r2SCAN gives GaMgRh (#107) a total magnetic moment per atom of 0.08 μB per atom.
CHGNet 0.3.0 (machine-learned potential) predicts that Nb₃Ta₂Ti (#123) (remark: without LO-TO splitting) has a highest-frequency Γ mode without LO–TO splitting of 142 cm-1.
r2SCAN+rVV10 gives C₉H₁₆ClNO₅ (#2) a magnitude of the Cl quadrupole coupling constant of 6.51 MHz and a maximum chlorine nuclear quadrupole resonance (NQR) frequency of 3.41 MHz.
r2SCAN predicts that CoMnS4 (P21/c) has a bulk modulus K of 106 GPa.